First-principles data

Task: estimate the DFT (r2SCAN) result for the (110) surface of cubic Pb2ScTaO6 (Fm-3m) (ending in half a plane of O over Pb2ScTaO2, from the bulk band edges).
Answer: surface EA 3.04 eV

Q: What does r2SCAN+rVV10 with HSE06 band edges give for monoclinic Bi2In4S9 (001) deposited on orthorhombic Sc2Se3 (001)?
A: The valence-band edge of the film above that of the substrate is -0.73 eV.

Task: estimate the DFT (r2SCAN) result for the (10-11) surface of YNiAl4Ge2 (R-3m) (ending in half a plane of Y over Al).
Answer: mean in-plane tensile surface stress 0.6 N/m

Task: estimate the DFT (r2SCAN) result for ThRu2SiC (Cmcm).
Answer: N(EF) with SOC 0.37 per eV per atom

Q: What does r2SCAN+rVV10 with HSE06 band edges give for Li at an interstitial site (Li_i) in ScI3 (R-3) (remark: further charges may be stable)?
A: The zero-phonon line (ZPL) for hole capture at q = 0 is 2.45 eV, the E_rel (h⁺ capture at q = 0) is 0.39 eV, the average phonon energy for hole capture in charge state 0 is 23 meV, the lower bound on the Huang–Rhys factor S for hole capture in charge state 0 is 17.1, the classical NMP hole-capture barrier (initial charge state 0) is 2.76 eV and the luminescence band maximum for radiative capture of a hole by the defect with charge 0 is 2.06 eV.

Task: estimate the optPBE-vdW result for Cu2HgSnS4 (I-42m) (-2.4% uniaxial strain along [100]).
Answer: lowest optical-branch frequency at the BZ center (negative for an imaginary mode) 39.63 cm^-1

Task: estimate the DFT (PBEsol) result for CsGdSeS (P2/m).
Answer: formation energy per atom -1.82 eV per atom

Q: What does r2SCAN + SOC give for MgMnO2 (R-3m)?
A: The MAE/V is 0.055 MJ/m³ and the magnetocrystalline energy is 0.014 meV per magnetic atom.

Q: What does DFT (PBEsol) give for YPd2Al (P63/mmc) (+1% biaxial strain in the (0001) plane)?
A: The atomic volume is 18.5 Å³ per atom.

Task: estimate the DFT (r2SCAN) result for Mg5In2Si2 (Cmce).
Answer: Re(ε) at 633 nm -11 and imaginary part of the dielectric function at 633 nm 26

Task: estimate the HSE06+D3 result for CrC6O6 (Pnma) (remark: D3 may have made this false).
Answer: calculated minimum direct band gap 4.81 eV

Task: estimate the r2SCAN+rVV10 result for cubic Co2MnSi (110) on a tetragonal AgYTe2 (100) substrate (remark: this method failed a lab check: work of separation).
Answer: W_sep 1.69 J m⁻²

Q: What does r2SCAN+rVV10 give for SrPb4S5 (Immm)?
A: The conduction-band effective mass is 0.40 m_0.

Q: What does hybrid DFT (HSE06) give for Ba2ScUS6 (P21/c)?
A: The calculated minimum direct band gap is 2.43 eV.

Q: What does DFT (r2SCAN) give for Sc2O2S (P-3m1) (absolute temperature 300 K)?
A: The upper cut-off frequency enclosing 50% of the integrated spectral thermal conductivity κ(ω) is 133 cm^-1 and the upper cut-off frequency enclosing 90% of the integrated spectral thermal conductivity κ(ω) is 269 cm^-1.

Task: estimate the DFT (r2SCAN) result for the 119Sn nuclear gamma resonance (NGR) spectrum of RhPdSn (P63/mmc).
Answer: Sn Mössbauer shift δ (w.r.t. CaSnO3 or SnO2) 1.51 mm/s, Sn quadrupole splitting -1.10 mm/s, Vzz at the Sn nucleus 13.3 ×10²¹ V/m² and quadrupole asymmetry parameter for tin 0.00

Task: estimate the r2SCAN+rVV10 with HSE06 band edges result for orthorhombic Sb2S3 (100) deposited on cubic KBr (110).
Answer: valence-band edge of the film above that of the substrate 1.31 eV and conduction-band edge of the film above that of the substrate -2.42 eV

Q: What does DFT (PBEsol) give for Ti5Si (R32)?
A: The atomic volume is 15.7 Å³ per atom.

Task: estimate the r2SCAN+rVV10 result for Ba2CoIr (R3m).
Answer: number of electrons outside the atoms per formula unit 0.08

Task: estimate the DFT (r2SCAN) result for Ti3Be4C5 (R-3m).
Answer: net magnetization 0.00 μB/atom

Task: estimate the DFT (r2SCAN) result for ordered In0.2Ga0.8Sb (R3m) ((0001) plane strained biaxially by +2.4%, remaining dimensions unchanged) (remark: without LO-TO splitting).
Answer: highest Γ-point phonon frequency 210 cm^-1

Q: What does PET-OMat-S (machine-learned potential) give for Zr2VC3 (P4/mmm)?
A: The lowest optical-branch frequency at the BZ center (negative for an imaginary mode) is 100.1 cm^-1.

Task: estimate the r2SCAN+rVV10 result for Cs3LaPu2S6 (C2/m).
Answer: atomic volume 30.9 Å³ per atom

Task: estimate the DFT (r2SCAN) result for DyAl3 (Pm-3m) (remark: metallic, and in good metals electrons carry most of the heat).
Answer: bulk/shear modulus ratio 1.16, longitudinal sound velocity 5.83 km s⁻¹, shear wave velocity 3.69 km s⁻¹, average speed of sound 4.06 km s⁻¹, Debye temperature θD 453 K and lower limit of lattice thermal conductivity 1.0 W/mK

Q: What does DFT (r2SCAN) give for Ca3Sc4O8 (C2/m)?
A: The net magnetization is 0.00 μB/atom.

Task: estimate the r2SCAN shifted to the HSE06 gap result for Y2Hf2O5S2 (I4/mmm).
Answer: static refractive index n(0) 2.18, ε∞ 4.74, 589 nm refractive index 2.24, optical anisotropy Δn in the long-wavelength limit 0.000, Δn at 589 nm 0.006 and Abbe value 25

Q: What does DFT (PBEsol) give for RhCo2Ni2Al5 (P4/mmm) (remark: without LO-TO splitting)?
A: The highest Γ-point phonon frequency is 403 cm^-1.

Task: estimate the DFT (r2SCAN) result for Cu2GaBS4 (I-4).
Answer: atomic volume 16.2 Å³ per atom

Q: What does DFT (PBEsol) give for an ordered PbS0.75Se0.25(010) slab (Pmmn) (thickness t = 9.0 Å)?
A: The surface EA is 3.64 eV.

Task: estimate the DFT (r2SCAN) result for Pd5Ag2Zn (I4/mmm).
Answer: unscreened intraband plasma energy 5.21 eV, lowest principal unscreened plasma frequency 5.16 eV, localised surface plasmon Q factor (−ε1/ε2) for 633 nm light 0.57, total solar absorptance of an opaque surface 31 %, T_vis of a 10 nm film 28 % and spectral extent of optical hyperbolicity 0.00 eV

Q: What does r2SCAN with HSE06 band edges give for interstitial C in C (Fd-3m) (in the growth that favours it most)?
A: The defect formation energy at mid-gap is 12.19 eV.

Q: What does r2SCAN with HSE06 band edges give for an O-site vacancy (V_O) in BaPd(PO4)2 (C2/m) (4i site at (0.32, 0, 0.88), in equilibrium with the host's decomposition products) (remark: further charges may be stable)?
A: The formation energy (charge +2, Fermi level at VBM) is -0.09 eV, the formation energy (charge +1, Fermi level at VBM) is 0.92 eV and the formation energy (charge 0, Fermi level at VBM) is 3.09 eV.